Calculated properties

* Sr2InSbS5 [Cmc21]: r2SCAN+rVV10 E above hull 14 meV per atom, energy of cohesion 4.17 eV/atom, theoretical density 4.30 g/cm3, formation energy with SOC -1.419 eV/atom
* CdAlAsSe [R3m]: HSE calculated minimum direct energy gap 1.95 eV
* rhombohedral GaAlN2 [No. 160]: r2SCAN+D3(BJ) cell volume per atom 11.0 Å³/atom
* triclinic V10NiPt [No. 2]: r²SCAN ΔE_f -0.21 eV/atom
* monoclinic AuTaO4 [No. 11]: r²SCAN calculated minimum direct energy gap 2.23 eV
* hexagonal HfPt2Zn3 [No. 191]: r²SCAN stiffness matrix element C11 268 GPa, stiffness matrix element C12 136 GPa, stiffness matrix element C13 107 GPa, stiffness matrix element C33 309 GPa, stiffness matrix element C44 53.3 GPa
* PdSe6Br2 [P-1]: PBEsol+DMFT max. long-lived d moment (PM state) 0.020 Bohr magnetons, largest instantaneous d-electron local moment 0.817 Bohr magnetons
* WCr4Ru [F-43m]: r²SCAN unscreened plasma energy of the conduction electrons 3.61 eV, position of the lowest plasmon resonance 10.73 eV, negative of the ratio of the real to the imaginary part of the permittivity at 633 nm 0.27, solar absorptivity of the opaque material 34 %, visible light transmittance of a 10 nm film 11 %, average imaginary part of the interband relative permittivity (800–2500 nm) 64
* monoclinic Na2GeSe3 [No. 14]: r2SCAN+rVV10 stiffness matrix element C46 -1.0 GPa
* orthorhombic Pb2TiO4 [No. 62]: HSE ion-clamped dielectric constant 4.46, lowest zone-center optical phonon frequency -95 cm^-1, frequency of the highest optical mode at the Γ point (LO–TO splitting included) 772 cm^-1
* tetragonal Pb3Mg2GeV2O12 [No. 142]: r2SCAN+U shear modulus 52 GPa, Young's modulus 134 GPa
* orthorhombic BaSrGeO4 [No. 19]: r²SCAN rms displacement of Ge along the a axis at 298 K 0.071 Å, rms vibrational amplitude of Ge in the b direction at 298 K 0.071 Å, u_rms of Ge along c at 298 K 0.070 Å, rms displacement of O along the a axis at 298 K 0.113 Å, rms vibrational amplitude of O in the b direction at 298 K 0.109 Å, u_rms of O along c at 298 K 0.116 Å